DFT results

According to r2SCAN+rVV10, C11H15ClN2O2 (space group #11) has a shortest H–N bond length of 1.01 Å, a shortest C–H bond length of 1.08 Å, a shortest O–N bond length of 1.24 Å, a shortest C–N bond length of 1.34 Å, a nearest-neighbour spacing d(C–C) of 1.37 Å and a shortest C–Cl bond length of 1.74 Å.
At the r2SCAN level, Cs3ScF6 (space group #128) shows a shortest Sc–F bond length of 2.02 Å and a shortest Cs–F bond length of 2.88 Å.
At the r2SCAN level, TaNb2W3 (space group #123) shows a shortest Nb–W bond length of 2.79 Å and a shortest Ta–W bond length of 2.80 Å.
At the r2SCAN+rVV10 level, MnIn2Zr2Se6 (space group #12) shows a shortest Mn–Se bond length of 2.70 Å, a shortest Zr–Se bond length of 2.70 Å and a shortest In–Se bond length of 3.12 Å.
According to r2SCAN, Li3CuU2Se6 (space group #2) has a shortest Cu–Se bond length of 2.38 Å, a shortest Li–Se bond length of 2.68 Å and a shortest U–Se bond length of 2.80 Å.
According to r2SCAN, MnIr2 (space group #8) has a shortest Mn–Ir bond length of 2.64 Å and a nearest-neighbour spacing d(Ir–Ir) of 2.66 Å.
At the r2SCAN level, Y6Ru5Pt (space group Immm) shows a shortest Y–Ru bond length of 2.92 Å and a shortest Y–Pt bond length of 2.97 Å.
At the r2SCAN+rVV10 level, BaCaMgBi2 (space group #36) shows a shortest Mg–Bi bond length of 2.90 Å, a shortest Ca–Bi bond length of 3.24 Å and a shortest Ba–Bi bond length of 3.55 Å.
According to r2SCAN, Sr4Pd3In (space group #25) has a shortest Pd–In bond length of 2.71 Å, a nearest-neighbour spacing d(Pd–Pd) of 2.81 Å and a shortest Sr–Pd bond length of 3.14 Å.
At the r2SCAN level, V4FeNi15 (space group #123) shows a shortest V–Ni bond length of 2.46 Å, a nearest-neighbour spacing d(Ni–Ni) of 2.48 Å and a shortest Fe–Ni bond length of 2.49 Å.
At the r2SCAN+U level, Sr2AlWO6 (space group #139) shows a shortest W–O bond length of 1.90 Å, a shortest Al–O bond length of 1.91 Å and a shortest Sr–O bond length of 2.73 Å.
At the r2SCAN level, MgPd4 (space group I4/m) shows a shortest Mg–Pd bond length of 2.76 Å.
At the r2SCAN level, SrAg5Ga7 (space group #44) shows a nearest-neighbour spacing d(Ga–Ga) of 2.62 Å, a shortest Ag–Ga bond length of 2.68 Å and a shortest Sr–Ga bond length of 3.28 Å.
At the r2SCAN level, W3CrP8 (space group Cm) shows a nearest-neighbour spacing d(P–P) of 2.18 Å, a shortest Cr–P bond length of 2.37 Å and a shortest W–P bond length of 2.46 Å.
According to r2SCAN, Zr3RuN (space group Cmcm) has a shortest Zr–N bond length of 2.29 Å and a shortest Zr–Ru bond length of 2.72 Å.
According to r2SCAN, BaTa2F12 (space group #1) has a shortest Ta–F bond length of 1.86 Å and a shortest Ba–F bond length of 2.67 Å.